Simulation summary

Mo4Al (#87)
functional: r2SCAN
E_form: -0.13 eV per atom

In5GaSb6 (#157)
functional: PBEsol
E_form: -0.07 eV per atom

Sn3Cu2In (#187)
functional: r2SCAN+SOC
E_form: 0.25 eV per atom

Sc4In2O (I4/mmm)
functional: r2SCAN
E_form: -1.26 eV per atom

C14N4Cl4F6 (#2)
functional: r2SCAN+rVV10
E_form: -0.47 eV per atom

Pt2Cu4Al9 (#164)
functional: LAK
remark: doubtful: it includes the strain energy of another functional's geometry
E_form: -0.47 eV per atom

LaCoAl (#12)
functional: vdW-DF2
remark: doubtful: it includes the strain energy of another functional's geometry
E_form: -0.34 eV per atom

AgIn5S8 (R-3m)
functional: r2SCAN+rVV10
E_form: -0.69 eV per atom

SrCa2LiN (#123)
functional: LDA
remark: doubtful: it includes the strain energy of another functional's geometry
E_form: -0.50 eV per atom

C8H15NO6 (P1)
functional: r2SCAN+rVV10
E_form: -0.57 eV per atom

Na2YScS4 (#10)
functional: MACE-MPA-0 (machine-learned potential)
E_form: -1.80 eV per atom

Bi2MnRhO8 (#65)
functional: r2SCAN
E_form: -1.15 eV per atom

LaYInAl (#216)
functional: PBEsol
E_form: -0.45 eV per atom

BaSrCu2Si4 (C2/m), 2 + 2 superlattice
functional: HSE06
E_form: -0.28 eV per atom

Ba2SrS3 (Immm)
functional: WC
remark: doubtful: it includes the strain energy of another functional's geometry
E_form: -2.15 eV per atom

YTiN2 (R-3m)
functional: r2SCAN
E_form: -1.84 eV per atom

SrPb4SeS4 (#44)
functional: r2SCAN
E_form: -1.03 eV per atom

Li3Sc2PaS6 (#12)
functional: r2SCAN
E_form: -1.89 eV per atom

TaB2 (Pmmn)
functional: r2SCAN
E_form: -0.33 eV per atom
experiment: TaB2 (hexagonal, P6/mmm): formation enthalpy = -209.2 kJ/mol (298 K)

WSiO4 (#109)
functional: LDA
remark: doubtful: it includes the strain energy of another functional's geometry
E_form: -2.50 eV per atom

Sc4Ag2MgAl (#166)
functional: HSE06
remark: doubtful: it includes the strain energy of another functional's geometry
E_form: -0.27 eV per atom

TlUSe3 (#12)
functional: r2SCAN+rVV10
E_form: -0.98 eV per atom

LaCu3Ge (#63)
functional: r2SCAN
E_form: -0.35 eV per atom

KAg2SbS3 (#2)
functional: r2SCAN, corrected for spin-orbit coupling
E_form: -0.55 eV per atom